DFT results

When Mn2Fe3Ni2 (I4mm, No. 107) is calculated with PET-OMat-S (machine-learned potential), the unit cell volume (Z = 2) is 154.1 Å³.
When C16 Zr2Ni (I4/mcm, No. 140) is calculated with PET-OMat-S (machine-learned potential), the volume of the unit cell (Z = 4) is 221.4 Å³.